Computed values

| Compound | Symmetry | Functional | Result |
|---|---|---|---|
| thiospinel CuIr2S4 | Fd-3m | r²SCAN | Cu phonon band center 132 cm⁻¹; Ir phonon band center 131 cm⁻¹; S phonon band center 308 cm⁻¹ |
| ScInO3 | P6_3/mmc, hexagonal | r²SCAN | Sc phonon band center 315 cm⁻¹; In phonon band center 157 cm⁻¹; O phonon band center 416 cm⁻¹ |
| SrCaZnSbAs | Cmc21 | r²SCAN+rVV10 | Sr phonon band center 108 cm⁻¹; Ca phonon band center 178 cm⁻¹; Zn phonon band center 124 cm⁻¹; Sb phonon band center 112 cm⁻¹; As phonon band center 142 cm⁻¹ |
| Sr6AlIr2O12 | C2/m | r²SCAN | centroid of the phonon DOS 299 cm⁻¹; TD derived from the average phonon frequency 573 K; largest gap in the vibrational density of states (VDOS) 21 cm⁻¹; zero-point energy 55.6 meV per atom; gravimetric heat capacity at constant volume (298 K) 0.381 J/g·K |
| SrCaYBiO6 | P-1, triclinic | r²SCAN | Sr phonon band center 141 cm⁻¹; Ca phonon band center 185 cm⁻¹; Y phonon band center 198 cm⁻¹; Bi phonon band center 165 cm⁻¹; O phonon band center 373 cm⁻¹ |
| Cs3AlO3 | P21/c | r²SCAN | Cs phonon band center 66 cm⁻¹; Al phonon band center 458 cm⁻¹; O phonon band center 359 cm⁻¹ |
| SnGeTe2 | R3m, rhombohedral | r²SCAN+rVV10 | Sn phonon band center 90 cm⁻¹; Ge phonon band center 117 cm⁻¹; Te phonon band center 91 cm⁻¹ |
| MgCr2O4 | Fd-3m | r²SCAN+U | Mg phonon band center 352 cm⁻¹; Cr phonon band center 323 cm⁻¹; O phonon band center 490 cm⁻¹ |
| half-Heusler HfRhSb | - | r²SCAN | Hf phonon band center 129 cm⁻¹; Rh phonon band center 173 cm⁻¹; Sb phonon band center 155 cm⁻¹ |
| Cs2ZrSe3 | Cmcm, orthorhombic | r²SCAN+rVV10 | Cs phonon band center 54 cm⁻¹; Zr phonon band center 183 cm⁻¹; Se phonon band center 122 cm⁻¹ |
| CaRu2O6 | P-31m | r²SCAN | Ca phonon band center 190 cm⁻¹; Ru phonon band center 248 cm⁻¹; O phonon band center 439 cm⁻¹ |
| jeppeite (potassium hexatitanate) | - | r²SCAN | K phonon band center 130 cm⁻¹; Ti phonon band center 319 cm⁻¹; O phonon band center 431 cm⁻¹ |
| ZnMnSnO4 | P4_122, tetragonal | r²SCAN+U | Zn phonon band center 173 cm⁻¹; Mn phonon band center 199 cm⁻¹; Sn phonon band center 210 cm⁻¹; O phonon band center 433 cm⁻¹ |
| KVO2(SeO4)·3H2O | P2_1, monoclinic | r²SCAN | K phonon band center 104 cm⁻¹; V phonon band center 363 cm⁻¹; H phonon band center 1683 cm⁻¹; Se phonon band center 333 cm⁻¹; O phonon band center 427 cm⁻¹ |
| NaUI4Cl2 | C2, monoclinic | r²SCAN+U | Na phonon band center 110 cm⁻¹; U phonon band center 107 cm⁻¹; I phonon band center 69 cm⁻¹; Cl phonon band center 137 cm⁻¹ |
| D024 TiPt3 | - | r²SCAN | Ti phonon band center 198 cm⁻¹; Pt phonon band center 119 cm⁻¹ |
| NiAs-type PtSb | P6_3/mmc, hexagonal | r²SCAN | Pt phonon band center 88 cm⁻¹; Sb phonon band center 124 cm⁻¹ |
| AgAsS | Pnma, orthorhombic | r²SCAN | Ag phonon band center 72 cm⁻¹; As phonon band center 169 cm⁻¹; S phonon band center 240 cm⁻¹ |
| C3H4N4 | P-1, triclinic | r²SCAN+rVV10 | C phonon band center 880 cm⁻¹; H phonon band center 1695 cm⁻¹; N phonon band center 681 cm⁻¹ |
| CuSnF6 | P-1 | r²SCAN | Cu phonon band center 213 cm⁻¹; Sn phonon band center 217 cm⁻¹; F phonon band center 302 cm⁻¹ |
| lithium tetrafluoroborate | P3_121, trigonal | r²SCAN | Li phonon band center 410 cm⁻¹; B phonon band center 912 cm⁻¹; F phonon band center 348 cm⁻¹ |
| LaHfNbO6 | P-31c, trigonal | r²SCAN | La phonon band center 111 cm⁻¹; Hf phonon band center 152 cm⁻¹; Nb phonon band center 248 cm⁻¹; O phonon band center 423 cm⁻¹ |
| CoNiSi4 | R-3m, rhombohedral | r²SCAN | Co phonon band center 264 cm⁻¹; Ni phonon band center 238 cm⁻¹; Si phonon band center 326 cm⁻¹ |
| Hf3Nb2Ga3 | P63/mcm | r²SCAN | Hf phonon band center 115 cm⁻¹; Nb phonon band center 185 cm⁻¹; Ga phonon band center 185 cm⁻¹ |